r²SCAN gives YThAl<sub>6</sub> (space group P-6m2, no. 187) an imaginary part of the interband dielectric function at 0.5 eV of 55, an imaginary part of the interband dielectric function at 0.75 eV of 49, an imaginary part of the interband dielectric function at 1 eV of 51, an imaginary part of the interband dielectric function at 1.25 eV of 57, an imaginary part of the interband dielectric function at 1.5 eV of 42 and an imaginary part of the interband dielectric function at 2 eV of 39.
r²SCAN predicts that La3Pd2PtIn3 (space group P-62m) has an imaginary part of the interband dielectric function at 3 eV of 12 and an imaginary part of the interband dielectric function at 5 eV of 7.7.
r²SCAN gives TaW5Mo6 (space group Immm) an imaginary part of the interband dielectric function at 3 eV of 25 and an imaginary part of the interband dielectric function at 5 eV of 24.
r²SCAN predicts that LaCuZn (space group Pnma, no. 62) has an imaginary part of the interband dielectric function at 3 eV of 8.1 and an imaginary part of the interband dielectric function at 5 eV of 5.1.
r²SCAN predicts that VFe<sub>4</sub>Ni<sub>3</sub> (space group Immm, no. 71) has an imaginary part of the interband dielectric function at 0.5 eV of 58, an imaginary part of the interband dielectric function at 0.75 eV of 53, an imaginary part of the interband dielectric function at 1 eV of 39, an imaginary part of the interband dielectric function at 1.25 eV of 35, an imaginary part of the interband dielectric function at 1.5 eV of 38 and an imaginary part of the interband dielectric function at 2 eV of 39.
r²SCAN gives PtCuSb<sub>4</sub> (space group P2<sub>1</sub>/c, no. 14) an imaginary part of the interband dielectric function at 3 eV of 21 and an imaginary part of the interband dielectric function at 5 eV of 6.7.
r²SCAN gives Pt<sub>6</sub>Bi<sub>2</sub>P (space group C2/m, no. 12) an imaginary part of the interband dielectric function at 0.5 eV of 83, an imaginary part of the interband dielectric function at 0.75 eV of 43, an imaginary part of the interband dielectric function at 1 eV of 33, an imaginary part of the interband dielectric function at 1.25 eV of 33, an imaginary part of the interband dielectric function at 1.5 eV of 30 and an imaginary part of the interband dielectric function at 2 eV of 25.
r²SCAN gives La2Rh5C3 (space group P4/mbm) an imaginary part of the interband dielectric function at 3 eV of 11 and an imaginary part of the interband dielectric function at 5 eV of 8.0.
r²SCAN predicts that Hf4CN3 (space group Pm-3m) has an imaginary part of the interband dielectric function at 0.5 eV of 85, an imaginary part of the interband dielectric function at 0.75 eV of 20, an imaginary part of the interband dielectric function at 1 eV of 6.2, an imaginary part of the interband dielectric function at 1.25 eV of 3.1, an imaginary part of the interband dielectric function at 1.5 eV of 2.6 and an imaginary part of the interband dielectric function at 2 eV of 2.1.
r²SCAN gives NbRh (space group P4/mmm, no. 123) an imaginary part of the interband dielectric function at 0.5 eV of 41, an imaginary part of the interband dielectric function at 0.75 eV of 28, an imaginary part of the interband dielectric function at 1 eV of 21, an imaginary part of the interband dielectric function at 1.25 eV of 17, an imaginary part of the interband dielectric function at 1.5 eV of 20 and an imaginary part of the interband dielectric function at 2 eV of 37.
r²SCAN predicts that MoMn<sub>4</sub>Ru (space group F-43m, no. 216) has an imaginary part of the interband dielectric function at 3 eV of 27 and an imaginary part of the interband dielectric function at 5 eV of 11.
r²SCAN gives Ca<sub>2</sub>Cu<sub>4</sub>SnSb<sub>3</sub> (space group P-4m2, no. 115) an imaginary part of the interband dielectric function at 3 eV of 20 and an imaginary part of the interband dielectric function at 5 eV of 6.4.
r²SCAN predicts that Sc<sub>3</sub>Mg<sub>5</sub> (space group Im-3m, no. 229) has an imaginary part of the interband dielectric function at 0.5 eV of 119, an imaginary part of the interband dielectric function at 0.75 eV of 58, an imaginary part of the interband dielectric function at 1 eV of 26, an imaginary part of the interband dielectric function at 1.25 eV of 21, an imaginary part of the interband dielectric function at 1.5 eV of 19 and an imaginary part of the interband dielectric function at 2 eV of 12.
r²SCAN gives BaLa4In5 (space group P4/mmm) an imaginary part of the interband dielectric function at 0.5 eV of 34, an imaginary part of the interband dielectric function at 0.75 eV of 32, an imaginary part of the interband dielectric function at 1 eV of 42, an imaginary part of the interband dielectric function at 1.25 eV of 37, an imaginary part of the interband dielectric function at 1.5 eV of 29 and an imaginary part of the interband dielectric function at 2 eV of 22.
r²SCAN predicts that TaW (space group Cmme, no. 67) has an imaginary part of the interband dielectric function at 3 eV of 18 and an imaginary part of the interband dielectric function at 5 eV of 17.
r²SCAN predicts that SrRhAs<sub>2</sub> (space group Cmcm, no. 63) has an imaginary part of the interband dielectric function at 0.5 eV of 48, an imaginary part of the interband dielectric function at 0.75 eV of 29, an imaginary part of the interband dielectric function at 1 eV of 22, an imaginary part of the interband dielectric function at 1.25 eV of 17, an imaginary part of the interband dielectric function at 1.5 eV of 13 and an imaginary part of the interband dielectric function at 2 eV of 11.
r²SCAN gives CaW2Al4 (space group I4/mmm) an imaginary part of the interband dielectric function at 0.5 eV of 24, an imaginary part of the interband dielectric function at 0.75 eV of 35, an imaginary part of the interband dielectric function at 1 eV of 34, an imaginary part of the interband dielectric function at 1.25 eV of 22, an imaginary part of the interband dielectric function at 1.5 eV of 18 and an imaginary part of the interband dielectric function at 2 eV of 15.
r²SCAN gives Ta<sub>4</sub>SiSe<sub>8</sub> (space group F-43m, no. 216) an imaginary part of the interband dielectric function at 0.5 eV of 5.4, an imaginary part of the interband dielectric function at 0.75 eV of 1.2, an imaginary part of the interband dielectric function at 1 eV of 8.4, an imaginary part of the interband dielectric function at 1.25 eV of 6.1, an imaginary part of the interband dielectric function at 1.5 eV of 1.6 and an imaginary part of the interband dielectric function at 2 eV of 9.4.
r²SCAN predicts that CaPdSn (space group P-62m, no. 189) has an imaginary part of the interband dielectric function at 0.5 eV of 28, an imaginary part of the interband dielectric function at 0.75 eV of 45, an imaginary part of the interband dielectric function at 1 eV of 38, an imaginary part of the interband dielectric function at 1.25 eV of 23, an imaginary part of the interband dielectric function at 1.5 eV of 20 and an imaginary part of the interband dielectric function at 2 eV of 15.
r²SCAN gives Mg<sub>2</sub>Zr<sub>2</sub>GaAl (space group P-6m2, no. 187) an imaginary part of the interband dielectric function at 3 eV of 15 and an imaginary part of the interband dielectric function at 5 eV of 12.
r²SCAN gives V<sub>3</sub>Mo<sub>4</sub> (space group R-3, no. 148) an imaginary part of the interband dielectric function at 0.5 eV of 58, an imaginary part of the interband dielectric function at 0.75 eV of 37, an imaginary part of the interband dielectric function at 1 eV of 33, an imaginary part of the interband dielectric function at 1.25 eV of 34, an imaginary part of the interband dielectric function at 1.5 eV of 31 and an imaginary part of the interband dielectric function at 2 eV of 27.
r²SCAN predicts that Sc3GeC (space group Pm-3m) has an imaginary part of the interband dielectric function at 0.5 eV of 0.00, an imaginary part of the interband dielectric function at 0.75 eV of 0.65, an imaginary part of the interband dielectric function at 1 eV of 5.0, an imaginary part of the interband dielectric function at 1.25 eV of 19, an imaginary part of the interband dielectric function at 1.5 eV of 22 and an imaginary part of the interband dielectric function at 2 eV of 15.
r²SCAN gives Ag<sub>2</sub>GaAl<sub>2</sub> (space group P-3m1, no. 164) an imaginary part of the interband dielectric function at 0.5 eV of 189, an imaginary part of the interband dielectric function at 0.75 eV of 145, an imaginary part of the interband dielectric function at 1 eV of 85, an imaginary part of the interband dielectric function at 1.25 eV of 58, an imaginary part of the interband dielectric function at 1.5 eV of 40 and an imaginary part of the interband dielectric function at 2 eV of 22.
r²SCAN gives Sc4IrZn3 (space group P4/mmm) an imaginary part of the interband dielectric function at 0.5 eV of 74, an imaginary part of the interband dielectric function at 0.75 eV of 28, an imaginary part of the interband dielectric function at 1 eV of 14, an imaginary part of the interband dielectric function at 1.25 eV of 14, an imaginary part of the interband dielectric function at 1.5 eV of 17 and an imaginary part of the interband dielectric function at 2 eV of 15.
r²SCAN predicts that Zr<sub>3</sub>RuN (space group Cmcm, no. 63) has an imaginary part of the interband dielectric function at 3 eV of 15 and an imaginary part of the interband dielectric function at 5 eV of 10.
r²SCAN gives NiAlGe (space group P4/nmm) an imaginary part of the interband dielectric function at 3 eV of 16 and an imaginary part of the interband dielectric function at 5 eV of 12.
r²SCAN predicts that LaPt4Sn12 (space group Im-3) has an imaginary part of the interband dielectric function at 3 eV of 16 and an imaginary part of the interband dielectric function at 5 eV of 6.5.
r²SCAN predicts that LuPdGa (space group Pnma, no. 62) has an imaginary part of the interband dielectric function at 0.5 eV of 85, an imaginary part of the interband dielectric function at 0.75 eV of 55, an imaginary part of the interband dielectric function at 1 eV of 30, an imaginary part of the interband dielectric function at 1.25 eV of 21, an imaginary part of the interband dielectric function at 1.5 eV of 19 and an imaginary part of the interband dielectric function at 2 eV of 15.
r²SCAN gives HfRhCuZn (space group I-4m2) an imaginary part of the interband dielectric function at 3 eV of 19 and an imaginary part of the interband dielectric function at 5 eV of 10.
r²SCAN gives Pd<sub>5</sub>CuAl<sub>6</sub> (space group Cmmm, no. 65) an imaginary part of the interband dielectric function at 0.5 eV of 57, an imaginary part of the interband dielectric function at 0.75 eV of 26, an imaginary part of the interband dielectric function at 1 eV of 9.7, an imaginary part of the interband dielectric function at 1.25 eV of 4.5, an imaginary part of the interband dielectric function at 1.5 eV of 2.9 and an imaginary part of the interband dielectric function at 2 eV of 2.4.
r²SCAN gives ScRhIrSn (space group I-4m2) an imaginary part of the interband dielectric function at 3 eV of 16 and an imaginary part of the interband dielectric function at 5 eV of 13.
r²SCAN predicts that Sc<sub>3</sub>BSb (space group Pm-3m, no. 221) has an imaginary part of the interband dielectric function at 0.5 eV of 5.2, an imaginary part of the interband dielectric function at 0.75 eV of 15, an imaginary part of the interband dielectric function at 1 eV of 21, an imaginary part of the interband dielectric function at 1.25 eV of 17, an imaginary part of the interband dielectric function at 1.5 eV of 19 and an imaginary part of the interband dielectric function at 2 eV of 15.